DFT results

HSE06+D3 gives C6F4I2 (P21/c) a shortest F–neighbor distance in the first coordination shell of 1.336 Å and a distance from F to its farthest first-shell neighbor of 1.338 Å.
r²SCAN+rVV10 gives rhombohedral Bi2Te3 (0001) with a cubic K2Pt (111) overlayer an ideal work of separation of 0.289 J m-2 and a closest atomic contact across the interface of 3.36 Å.